ZrIr₃(100) on top of MgS(100) by r2SCAN+rVV10 (remark: this method failed a lab check: work of separation) => work of separation per unit area 1.98 J m⁻²
Y₂In₂GaN₅ (R-3m, no. 166) by r2SCAN => lowest zone-centre optic mode frequency (negative when imaginary) 54.37 cm⁻¹
cubic K₃Bi by r2SCAN+rVV10 => mean K Bader volume 25.5 Å^3, mean Bi Bader volume 78.5 Å^3
C₃₄H₄₄ (P-1, no. 2) by r2SCAN+rVV10 => B/G 2.22, longitudinal wave velocity 3.94 km/s, S-wave velocity V_S 2.09 km/s, average speed of sound 2.33 km/s, Debye temperature T_D 346 K, theoretical minimum κ_L 1.1 W m-1 K-1
FeInTe₂ (Fdd2, no. 43) by r2SCAN+rVV10 => magnetic moment 0.00 μ_B/atom
tetragonal PdB2O4 (I-42d), erbium replacing palladium, under growth conditions most conducive to the defect, on the 4a site at (0, 0, 0) by r2SCAN with HSE06 band edges (remark: further charges may be stable) => formation energy with the Fermi level at midgap 1.30 eV
PbGa₄S₇ (Pc, no. 7) by r2SCAN => n(S 3p) per atom summed over filled states 4.6, occupied S 3p band center relative to the valence band maximum -2.09 eV
Ag6SnSO8 (I41/amd) by HSE06 => calculated smallest direct gap 0.527 eV
a-SiZrOxNy (Si:Zr = 78:22, O:N = 79:21) by r2SCAN+rVV10 (remark: a learned potential made the glass) => Cahill-Watson-Pohl minimum thermal conductivity at T = 300 K 1.1 W m-1 K-1, high-T Cahill-Watson-Pohl minimum thermal conductivity 1.3 W m-1 K-1, longitudinal elastic wave speed 6.20 km/s, shear sound velocity 3.54 km/s
NbN₂F₅ (Imm2, no. 44) by r2SCAN+rVV10 => stiffness matrix element C11 16.2 GPa, stiffness matrix element C12 1.8 GPa, stiffness matrix element C13 9.3 GPa, stiffness matrix element C22 20.0 GPa, stiffness matrix element C23 7.5 GPa, stiffness matrix element C33 52.9 GPa
MgGa₂SiAs₄ (I-42m, no. 121) by HSE06 + SOC => S_undoped(900 K) with DOS scattering -800 uV/K
MnFe3Ni6 (P21/m) by r2SCAN => magnetic moment 1.65 μ_B/atom
CaCo₂BP (I4mm, no. 107), (100) surface, 3.6 Å film by PBEsol+DMFT => maximum long-time d-shell magnetic moment in the paramagnetic phase 0.486 μ_B, largest instantaneous d-shell magnetic moment 1.477 μ_B, ratio of the quasiparticle effective mass to the band mass 1.712
SrPbHgO2Cl2 (Cm) by r2SCAN + SOC => valence-band spin-splitting energy 54 meV, valence-band spin-splitting strength α_v 0.22 eV Å, conduction band spin-splitting energy 110 meV, spin-splitting parameter α of the conduction band 0.79 eV Å
SrZnO₂ (P3₁21, no. 152), holes in the valence band by HSE06 + SOC => thermopower S with 1e+18 carriers/cm³ at 900 K 875 uV/K, thermopower S with 1e+19 carriers/cm³ at 900 K 677 uV/K, thermopower S with 1e+20 carriers/cm³ at 900 K 479 uV/K, thermopower S with 1e+21 carriers/cm³ at 900 K 281 uV/K
YPtSi₃ (P2/m, no. 10) by r2SCAN => n(Y 4d) per atom summed over filled states 2.2, centre of gravity of the occupied Y 4d states with respect to the Fermi energy -2.88 eV, n(Pt 5d) per atom summed over filled states 8.9, centre of gravity of the occupied Pt 5d states with respect to the Fermi energy -4.92 eV, n(Si 3p) per atom summed over filled states 2.8, centre of gravity of the occupied Si 3p states with respect to the Fermi energy -4.05 eV